Calculated properties

* Zr3GeO8 (space group I-42m), (001) surface: r2SCAN surface energy γ 1.3 J/m^2
* K2UO4 (potassium uranate) (space group I4/mmm), (001) surface, slab thickness = 13.2 Å: HSEsol (remark: doubtful: it includes the strain energy of another functional's geometry) surface energy γ 0.2 J/m^2
* Hf2Au4N (hafnium gold nitride) (space group P-3m1), (0001) surface: r2SCAN surface energy γ 0.7 J/m^2
* Ti2VO4 (space group Fdd2), (100) surface: r2SCAN+U surface energy γ 1.6 J/m^2
* YZr2N3 (yttrium zirconium nitride) (space group P-3m1), (10-13) surface: r2SCAN surface energy γ 1.8 J/m^2
* Ag-Zn-Ga compound AgZn2Ga (space group R3m), (11-20) surface, slab thickness = 8.7 Å: optB86b-vdW (remark: doubtful: it includes the strain energy of another functional's geometry) surface energy γ 0.9 J/m^2
* HgScHf2N2 (mercury scandium hafnium nitride) (space group P63/mmc), (10-12) surface: r2SCAN surface energy γ 1.8 J/m^2
* Hf-Zr-Ag-Hg compound Hf2Zr4AgHg (space group Pmmm), (102) surface: r2SCAN+rVV10 surface energy γ 2.1 J/m^2